Calculated properties

- FeGe₂Te₂Se (space group P1): DFT-PBEsol (remark: not the ground state) magnetic moment per formula unit 3.37 μB
- Mg₅HgGa₂ (space group I4/mcm): DFT-r2SCAN net moment per formula unit 0.00 μB
- Sr(N3)2 (space group I4/mcm): DFT-r2SCAN net magnetic moment per formula unit 0.00 μB
- NbGaSi (space group Cmcm): DFT-r2SCAN total spin moment per formula unit 0.00 μB
- K6Ti2S9 (space group P2): r2SCAN+rVV10 net moment per formula unit 0.00 μB
- In₄As₃P (space group Pmm2): DFT-r2SCAN net magnetic moment 0.00 μB per formula unit
- GaSeBr (space group Pnnm): HSE06+D3 magnetic moment 0.00 μB/formula unit
- TiVO₄ (space group Pnc2): HSEsol net magnetic moment 1.00 μB per formula unit
- NbCo₃NiAg (space group R3m): optPBE-vdW (remark: another spin order may be lower) net moment 2.02 μB per formula unit
- Co2Si (space group Pnma): DFT-HSE06 magnetic moment 1.96 μB per formula unit
- La₂SbF₃ (space group P3̄m1): r2SCAN+rVV10 net moment 0.00 μB per formula unit
- PdSnAs (space group P21/c): r2SCAN+rVV10 magnetic moment 0.00 μB/formula unit